Formula  Space group  Case  Method  Remark  Result
4H-SiC channel with an amorphous Y0.8In0.2O1.5 dielectric  -  -  r²SCAN with hybrid band edges  a learned potential made the glass; this method failed a lab check: barrier for electrons  electron barrier -0.607 eV
MoC (molybdenum monocarbide)  I4_1md, #109  (112) surface  r2SCAN  -  surface energy 3.57 J/m²
Ga2GeO5  Cmcm, #63  iron dopant on a gallium site  r²SCAN with HSE06 band edges  further charges may be stable  transition level above valence band (+2/+1) 1.19 eV; transition level below conduction band (+2/+1) 3.36 eV; transition level above valence band (+1/0) 1.69 eV; transition level below conduction band (+1/0) 2.86 eV; transition level above valence band (0/-1) 4.03 eV
Ca2Li3  P-3m1, #164  -  PBEsol  -  lowest optical phonon at the zone centre (negative if imaginary) 96.17 cm⁻¹
Ba3Pt4In4  Immm  -  r2SCAN  -  shear modulus 23 GPa; Young's modulus 63 GPa
β-Mg2P2O7  C2/m  electrons  HSE06+SOC  -  Seebeck coefficient at 600 K (doping 1e+18 per cm³) -486 μV/K; Seebeck coefficient at 600 K (doping 1e+19 per cm³) -290 μV/K; Seebeck coefficient at 600 K (doping 1e+20 per cm³) -118 μV/K
Fe5RhIr2  I4/mmm, #139  -  r2SCAN  -  states at the Fermi level per eV per atom of its element (Fe 3d) 0.30; states at the Fermi level per eV per atom of its element (Rh 4d) 0.16; states at the Fermi level per eV per atom of its element (Ir 5d) 0.14
Ti2Pt2NiCuAl2  P-4m2, #115  silver dopant on a nickel site, 1 in 4  r2SCAN  -  density of states within about 0.4 eV of the Fermi level 0.537 states/eV per atom